Calculated properties

Ag3Cd4 (space group Immm, #71) by DFT (r2SCAN) → ΔE_hull 15 meV per atom, cohesive energy 1.89 eV per atom, DOS at the Fermi level 0.24 per eV per atom, bare electronic specific heat coefficient γ 3.92 mJ/(mol K²), crystal density 9.63 g/cm³
Y12Ni5Sn (space group Immm) by DFT (r2SCAN) → ΔE_hull 0.0 meV per atom, cohesive energy 4.58 eV per atom, DOS at the Fermi level 0.89 per eV per atom, bare electronic specific heat coefficient γ 37.6 mJ/(mol K²), crystal density 5.48 g/cm³, formation energy with SOC -0.357 eV per atom